Formula & Symmetry & Functional & Result \\
\hline
K4UNb3O12 & Im-3m & r2SCAN+U & electron effective mass m$_{n}$* (density of states) 2.7 m0; effective DOS N$_{c}$ (T = 300 K) 1.1e+20 cm⁻³; splitting between the lowest CB and the next like-spin CB 0.00 eV; m$_{dh}$* 20 m0; N$_{V}$ (300 K) 2.2e+21 cm⁻³; energy offset ΔE to the next same-spin valence band 0.87 eV \\
Bi$_{3}$InS$_{6}$ & Cmc2$_{1}$ & r2SCAN+rVV10 & electron effective mass m$_{n}$* (density of states) 1.2 m0; effective DOS N$_{c}$ (T = 300 K) 3.4e+19 cm⁻³; CB1–CB2 separation 0.00 eV; hole effective mass 1.7 m0; m$_{dh}$* 8.0 m0; N$_{V}$ (300 K) 5.7e+20 cm⁻³ \\
AcScPuO$_{6}$ & P-31c & DFT (r2SCAN) & electron effective mass m$_{n}$* (density of states) 19 m0; effective DOS N$_{c}$ (T = 300 K) 2e+21 cm⁻³; splitting between the lowest CB and the next like-spin CB 0.00 eV; absolute energy difference between the majority- and minority-spin conduction band edges 0.62 eV; hole effective mass 11 m0; m$_{dh}$* 7.1 m0 \\
Tl$_{2}$CaNiF$_{6}$ & Fm-3m & r2SCAN+U & electron effective mass m$_{n}$* (density of states) 1.1 m0; effective DOS N$_{c}$ (T = 300 K) 2.9e+19 cm⁻³; splitting between the lowest CB and the next like-spin CB 0.70 eV; hole effective mass 4.9 m0; m$_{dh}$* 9.9 m0; N$_{V}$ (300 K) 7.8e+20 cm⁻³ \\
RbRuH$_{2}$Cl$_{8}$ & P-1 & r2SCAN+rVV10 & electron effective mass m$_{n}$* (density of states) 11 m0; effective DOS N$_{c}$ (T = 300 K) 8.8e+20 cm⁻³; splitting between the lowest CB and the next like-spin CB 0.01 eV; hole effective mass 7.7 m0; m$_{dh}$* 10 m0; N$_{V}$ (300 K) 8e+20 cm⁻³ \\
Y$_{2}$NiF$_{8}$ & C2/m & r2SCAN+U & electron effective mass m$_{n}$* (density of states) 16 m0; effective DOS N$_{c}$ (T = 300 K) 1.7e+21 cm⁻³; splitting between the lowest CB and the next like-spin CB 0.23 eV; hole effective mass 37 m0; m$_{dh}$* 22 m0; N$_{V}$ (300 K) 2.5e+21 cm⁻³ \\
FrPdIO$_{6}$ & P312 & DFT (r2SCAN) & electron effective mass m$_{n}$* (density of states) 4.4 m0; effective DOS N$_{c}$ (T = 300 K) 2.3e+20 cm⁻³; CB1–CB2 separation 0.46 eV; hole effective mass 6.9 m0; m$_{dh}$* 10 m0; N$_{V}$ (300 K) 8.3e+20 cm⁻³ \\
tetragonal sodium niobate & P4/mbm & DFT (r2SCAN) & electron effective mass m$_{n}$* (density of states) 1.6 m0; effective DOS N$_{c}$ (T = 300 K) 5.2e+19 cm⁻³; CB1–CB2 separation 0.00 eV; hole effective mass 1.8 m0; m$_{dh}$* 4.8 m0; N$_{V}$ (300 K) 2.6e+20 cm⁻³ \\
RbLaZnBr6 & P-31c & r2SCAN+rVV10 & electron effective mass m$_{n}$* (density of states) 2.1 m0; effective DOS N$_{c}$ (T = 300 K) 7.4e+19 cm⁻³; CB1–CB2 separation 0.00 eV; hole effective mass 8.7 m0; m$_{dh}$* 13 m0; N$_{V}$ (300 K) 1.2e+21 cm⁻³ \\
EuBi$_{2}$O$_{4}$I & P4/mmm & DFT (r2SCAN) & electron effective mass m$_{n}$* (density of states) 9.5 m0; effective DOS N$_{c}$ (T = 300 K) 7.4e+20 cm⁻³; splitting between the lowest CB and the next like-spin CB 1.14 eV; hole effective mass 0.95 m0; m$_{dh}$* 3.7 m0; N$_{V}$ (300 K) 1.8e+20 cm⁻³ \\
Bi$_{2}$(SO$_{4}$)$_{3}$ (bismuth sulfate) & P2$_{1}$/c & DFT (r2SCAN) & electron effective mass m$_{n}$* (density of states) 2.2 m0; effective DOS N$_{c}$ (T = 300 K) 8.1e+19 cm⁻³; CB1–CB2 separation 0.01 eV; hole effective mass 5.0 m0; m$_{dh}$* 4.6 m0; N$_{V}$ (300 K) 2.4e+20 cm⁻³ \\
CuNi$_{2}$(PO$_{4}$)$_{2}$ & P-1 & r2SCAN+U & electron effective mass m$_{n}$* (density of states) 12 m0; effective DOS N$_{c}$ (T = 300 K) 9.9e+20 cm⁻³; splitting between the lowest CB and the next like-spin CB 1.55 eV; hole effective mass 11 m0; m$_{dh}$* 9.1 m0; N$_{V}$ (300 K) 6.9e+20 cm⁻³ \\
Nb$_{3}$SeI$_{3}$Br$_{3}$Cl & P3m1 & r2SCAN+rVV10 & electron effective mass m$_{n}$* (density of states) 3.7 m0; effective DOS N$_{c}$ (T = 300 K) 1.8e+20 cm⁻³; CB1–CB2 separation 0.76 eV; hole effective mass 7.8 m0; m$_{dh}$* 17 m0; N$_{V}$ (300 K) 1.8e+21 cm⁻³ \\
C$_{11}$H$_{15}$Cl$_{6}$NO$_{3}$ & P2$_{1}$ & r2SCAN+rVV10 & electron effective mass m$_{n}$* (density of states) 7.5 m0; effective DOS N$_{c}$ (T = 300 K) 5.1e+20 cm⁻³; CB1–CB2 separation 0.31 eV; hole effective mass 4.2 m0; m$_{dh}$* 4.2 m0; N$_{V}$ (300 K) 2.1e+20 cm⁻³ \\
FrMgP & P4/nmm & r2SCAN+rVV10 & electron effective mass m$_{n}$* (density of states) 0.39 m0; effective DOS N$_{c}$ (T = 300 K) 6.1e+18 cm⁻³; CB1–CB2 separation 0.00 eV; hole effective mass 1.1 m0; m$_{dh}$* 4.8 m0; N$_{V}$ (300 K) 2.7e+20 cm⁻³ \\
Na2Li2NiTeO6 & C2 & r2SCAN+U & electron effective mass m$_{n}$* (density of states) 0.52 m0; effective DOS N$_{c}$ (T = 300 K) 9.5e+18 cm⁻³; splitting between the lowest CB and the next like-spin CB 0.87 eV; hole effective mass 15 m0; m$_{dh}$* 9.2 m0; N$_{V}$ (300 K) 7e+20 cm⁻³ \\